First-principles data

When tetragonal BaAuO₂ (space group #123) is calculated with r2SCAN, the formation energy per atom is -1.56 eV atom⁻¹. We ran r2SCAN on triclinic Fe₇Ni₅P₄ (space group #1) and found that its formation energy per atom is -0.34 eV atom⁻¹. When B2Al3P3Sb2 (space group R3m) is calculated with PBEsol, the formation energy per atom is 0.00 eV atom⁻¹. We ran HSE06 on monoclinic ZrSi₂O₆ (space group #15) and found that its formation energy per atom is -3.12 eV atom⁻¹. We ran AM05 on Hg3Al2Se6 (space group R3) (remark: doubtful: it includes the strain energy of another functional's geometry) and found that its formation energy per atom is -0.51 eV atom⁻¹. We ran r2SCAN+rVV10 on cubic Nb₆FePd (space group #200) and found that its formation energy per atom is -0.03 eV atom⁻¹. When monoclinic Ca₃Be₂Si₄ (space group #12) is calculated with r2SCAN, the formation energy per atom is -0.47 eV atom⁻¹. We ran revPBE on inverse Heusler Fe₂CoSi (space group #216) and found that its formation energy per atom is -0.34 eV atom⁻¹. We ran r2SCAN on Cs2RbCu2F7 (space group I4/mmm) and found that its formation energy per atom is -2.44 eV atom⁻¹. We ran r2SCAN on monoclinic RuOF₂ (space group #4) and found that its formation energy per atom is -1.56 eV atom⁻¹. We ran r2SCAN+rVV10 on rhombohedral SrCu₄As₂ (space group #166) and found that its formation energy per atom is -0.41 eV atom⁻¹. We ran SevenNet-l3i5 (machine-learned potential) on orthorhombic Pt₃In (space group #65) and found that its formation energy per atom is -0.31 eV atom⁻¹.